Computed values

B₄₀Mo₃₄W₁₆Ti₁₀ amorphous alloy was studied in DFT (r2SCAN) (remark: a learned potential made the glass), where its states at Fermi level equals 0.45 per eV per atom and its bare Sommerfeld coefficient equals 1.3 ×10⁻⁴ k_B/K per atom.
NaUI₄Cl₂ in #5 was studied in r²SCAN+U, where its isochoric heat capacity (50 K) equals 120.8 J/(mol K), its isochoric heat capacity (100 K) equals 165.6 J/(mol K), its isochoric heat capacity (200 K) equals 188.8 J/(mol K), its isochoric heat capacity (298 K) equals 194.4 J/(mol K), its isochoric heat capacity (600 K) equals 198.4 J/(mol K) and its isochoric heat capacity (1000 K) equals 199.2 J/(mol K).
Within r²SCAN, harmonic, LiBeVO₄ in #82 is found to have a ratio of the lowest phonon gap's upper edge to its lower (1 if there is no gap) by r2SCAN of 1.29, a zero-point energy by r2SCAN of 87.3 meV per atom and a vibrational entropy at 298 K by r2SCAN of 101.5 J/(mol K).
Within DFT (r2SCAN), Mg₄In₅Bi₂ in #2 is found to have an energy above hull of 120 meV/atom, a cohesive energy of 2.19 eV/atom, a states at Fermi level of 0.38 per eV per atom, an unenhanced Sommerfeld coefficient of 9.9 mJ/(mol K²), a density of 6.34 g/cm³ and a formation energy with spin-orbit coupling of -0.057 eV/atom.
NiPd₆Ga in #65 was studied in DFT (r2SCAN), where its energy above hull equals 44 meV/atom, its cohesive energy equals 4.24 eV/atom, its states at Fermi level equals 0.61 per eV per atom, its unenhanced Sommerfeld coefficient equals 11.44 mJ/(mol K²) and its density equals 11 g/cm³.
Mo₃AuN in #221 was studied in DFT (r2SCAN), where its energy above hull equals 123 meV/atom, its cohesive energy equals 5.12 eV/atom, its states at Fermi level equals 0.82 per eV per atom, its unenhanced Sommerfeld coefficient equals 9.70 mJ/(mol K²), its density equals 11.93 g/cm³ and its formation energy with spin-orbit coupling equals -0.112 eV/atom.
Within DFT (r2SCAN), Dy2Ru3Ga9 in Cmcm is found to have an energy above hull of 0.0 meV/atom, a states at Fermi level of 0.43 per eV per atom, an unenhanced Sommerfeld coefficient of 14.1 mJ/(mol K²) and a density of 9.03 g/cm³.
Within DFT (r2SCAN), Mn₄GaGeC₂ in #187 is found to have an energy above hull of 54 meV/atom, a cohesive energy of 4.46 eV/atom, a states at Fermi level of 0.27 per eV per atom, an unenhanced Sommerfeld coefficient of 5.04 mJ/(mol K²) and a density of 7.09 g/cm³.
Within PBEsol+DMFT, ReCo₂Ge in #225 (with the lattice vectors of MnCo₂Ge) is found to have an electronic heat capacity coefficient γ of 18.772 mJ/(mol K²).
Within r²SCAN+rVV10, Hg₅Te₄Se in #160 is found to have an energy above hull of 14 meV/atom, a cohesive energy of 1.81 eV/atom, a states at Fermi level of 0.013 per eV per atom, an unenhanced Sommerfeld coefficient of 0.3 mJ/(mol K²), a density of 7.88 g/cm³ and a formation energy with spin-orbit coupling of -0.183 eV/atom.
K₃Co₂F₇ in #5 was studied in r²SCAN+U, where its vibrational entropy (50 K) equals 28 J/(mol K), its vibrational entropy (100 K) equals 106 J/(mol K), its vibrational entropy (200 K) equals 247 J/(mol K), its vibrational entropy (298 K) equals 349 J/(mol K), its vibrational entropy (600 K) equals 547 J/(mol K) and its vibrational entropy (1000 K) equals 697 J/(mol K).
Within DFT (r2SCAN), Y5HfP6 in C2/m is found to have an energy above hull of 2 meV/atom, a cohesive energy of 5.74 eV/atom, a states at Fermi level of 0.16 per eV per atom, an unenhanced Sommerfeld coefficient of 4.6 mJ/(mol K²), a density of 5.12 g/cm³ and a formation energy with spin-orbit coupling of -1.797 eV/atom.